{"compound": "CrMnTeO6", "space_group": "No. 15", "method": "r²SCAN+U", "electron DOS mass m_de [m_e]": 2.0, "effective density of states in the conduction band at 300 K [per cm³]": 7.3e+19, "CB1–CB2 separation within the CBM spin channel [eV]": 0.39, "ΔE from CBM to opposite-spin CBM [eV]": 2.09, "hole eff. mass [m_e]": 4.3, "density of states effective mass of holes [m_e]": 5.4}
{"compound": "strontium zirconium oxide Sr2Zr7O16", "space_group": "No. 148", "system": "O self-interstitial (O_i)", "method": "HSE06", "charge-state transition level (+2/0) referenced to the VBM [eV]": 0.93, "charge-state transition level (+2/0) under the CBM [eV]": 4.74, "charge-state transition level (0/-2) referenced to the VBM [eV]": 2.08, "charge-state transition level (0/-2) under the CBM [eV]": 3.59}
{"compound": "calcium zinc oxide Ca3ZnO4", "space_group": "No. 6", "method": "rigid-ion Morse (force field)", "lowest ω_opt(Γ) (< 0 if imaginary) [cm⁻¹]": 32.87}
{"compound": "InLiSiTeSe3", "space_group": "No. 1", "method": "r²SCAN+rVV10", "incompressibility [GPa]": 30}
{"compound": "Ga3AlP2As2", "space_group": "Fmm2", "system": "+1.8% shear strain between [010] and [001]", "method": "HSE06", "calculated bandgap [eV]": 1.85}
{"compound": "RhCo3Ni2Al6 intermetallic", "space_group": "No. 12", "method": "PBEsol", "mean atomic volume [A^3/atom]": 11.8}
{"compound": "Ga3AlSe4Te2", "space_group": "No. 8", "method": "PBEsol", "CBM effective mass [m_e]": 0.13}
{"compound": "SrGeOS", "space_group": "Pbcm", "system": "at 300 K", "method": "r2SCAN", "lattice thermal conductivity along the a axis within a single 100 nm grain [W/m·K]": 1.2, "b-axis lattice thermal conductivity of a single 100 nm grain [W/m·K]": 2.2, "intragrain lattice thermal conductivity along c for a grain size of 100 nm [W/m·K]": 6.6}
{"compound": "AgAsTeO6", "space_group": "No. 163", "system": "substitutional Sr on the Ag site (Sr_Ag)", "method": "HSE06", "remark": "further charges may be stable", "charge-state transition level (+1/0) referenced to the VBM [eV]": 2.05, "charge-state transition level (+1/0) under the CBM [eV]": 0.06}
{"compound": "Sc2CoCu intermetallic", "space_group": "No. 123", "method": "r2SCAN", "remark": "metallic, and in good metals electrons carry most of the heat", "B/G ratio": 1.87, "longitudinal speed of sound [km s⁻¹]": 5.54, "shear-wave speed c_s [km s⁻¹]": 3.10, "average speed of sound [km s⁻¹]": 3.45, "Θ_D [K]": 405, "minimum lattice thermal conductivity κ_min [W/m·K]": 1.0}
{"compound": "film of hexagonal LaGa2(10-11) on tetragonal SrS2(112)", "method": "r²SCAN+rVV10", "shortest distance across the interface [Å]": 2.35, "interface dipole (ID) [eV]": 0.16}
{"compound": "cobalt gallium sulfide Co5GaS8", "space_group": "No. 216", "method": "r²SCAN shifted to the HSE06 gap", "coefficient of direct absorption for 589 nm light [per μm]": 38, "ideal solar cell efficiency for a 0.5 μm thick absorber with direct absorption only [%]": 18.1}
{"compound": "ZrCuGaAl intermetallic", "space_group": "No. 47", "method": "HSE06", "remark": "doubtful: it includes the strain energy of another functional's geometry", "formation enthalpy [eV atom⁻¹]": -0.50}
{"compound": "sodium copper titanium sulfide NaCuTiS3", "space_group": "No. 62", "system": "H interstitial defect (H_i), under the most favorable growth conditions for the defect", "method": "r²SCAN with HSE06 band edges", "remark": "further charges may be stable", "formation energy (E_F = E_g/2) [eV]": 1.15}
{"compound": "calcium cerium hydride CaCeH5", "space_group": "No. 109", "method": "r2SCAN", "average QTAIM atomic volume of Ca [Å^3]": 13.1, "average QTAIM atomic volume of Ce [Å^3]": 19.5, "average QTAIM atomic volume of H [Å^3]": 9.5}
{"compound": "Ti3Pd5 intermetallic", "space_group": "No. 123", "system": "+1.6% isotropic strain within the (110) plane", "method": "BEEF-vdW", "calculated bandgap [eV]": 0.00}